DFT results

| compound | symmetry | case | method | result |
|---|---|---|---|---|
| LaZnAsSe | R-3m | calculated at 300 K | r2SCAN+rVV10 | median phonon group velocity (heat-carrying modes, κ_max direction) 1.5 km s⁻¹; τ_median of heat carriers along the axis of largest κ 13 ps |
| RbFe2S3 | Cmcm | calculated at 300 K | DFT-r2SCAN | median group speed of heat-carrying modes in the direction of poorest heat conduction 1.1 km s⁻¹; median lifetime of heat-carrying phonons along the direction of lowest thermal conductivity 10 ps |
| Ba2NiTe4O10Cl2 | P-1 | calculated at 300 K | r2SCAN+U | median group speed of heat-carrying modes in the direction of poorest heat conduction 1.3 km s⁻¹; median lifetime of heat-carrying phonons along the direction of lowest thermal conductivity 12 ps |
| TeO2 | P-1 | calculated at 300 K | r2SCAN+rVV10 | median phonon group velocity (heat-carrying modes, κ_max direction) 1.8 km s⁻¹; τ_median of heat carriers along the axis of largest κ 9.3 ps |
| 1T-ZrTe2 | P-3m1 | calculated at 600 K | r2SCAN+rVV10 | median phonon group velocity (heat-carrying modes, κ_max direction) 1.5 km s⁻¹; τ_median of heat carriers along the axis of largest κ 8.7 ps |
| Sr2Cu3O4Cl2 | I4/mmm | calculated at 300 K | DFT-r2SCAN | median group speed of heat-carrying modes in the direction of poorest heat conduction 1.5 km s⁻¹; median lifetime of heat-carrying phonons along the direction of lowest thermal conductivity 17 ps |
| Sr2AlGeP | P21/m | calculated at 300 K | r2SCAN+rVV10 | median phonon group velocity (heat-carrying modes, κ_max direction) 1.7 km s⁻¹; τ_median of heat carriers along the axis of largest κ 7.9 ps |
| MgAl2Te4 | I-42m | calculated at 300 K | r2SCAN+rVV10 | median phonon group velocity (heat-carrying modes, κ_max direction) 1.4 km s⁻¹; τ_median of heat carriers along the axis of largest κ 23 ps |
| AlSiO3(OH) | P21/c | calculated at 300 K | DFT-r2SCAN | median phonon group velocity (heat-carrying modes, κ_max direction) 5.5 km s⁻¹; τ_median of heat carriers along the axis of largest κ 6.2 ps |
| LaB2O4Cl | P-1 | calculated at 600 K | DFT-r2SCAN | median group speed of heat-carrying modes in the direction of poorest heat conduction 2.2 km s⁻¹; median lifetime of heat-carrying phonons along the direction of lowest thermal conductivity 2.6 ps |
| CsV3O8 | P21/m | calculated at 600 K | DFT-r2SCAN | median phonon group velocity (heat-carrying modes, κ_max direction) 1.5 km s⁻¹; τ_median of heat carriers along the axis of largest κ 2.3 ps |
| AuPO4 | C2/c | at 300 K | DFT-r2SCAN | median phonon group velocity (heat-carrying modes, κ_max direction) 2.3 km s⁻¹; τ_median of heat carriers along the axis of largest κ 33 ps |